| Formula | Space group | Functional | Atomic volume [Å³ per atom] |
|---|---|---|---|
| barium copper silver antimonide (Ba2CuAgSb2) | P-6m2, no. 187 | r2SCAN+rVV10 | 30.1 |
| SrPdAgZn | R3m | r²SCAN | 22.9 |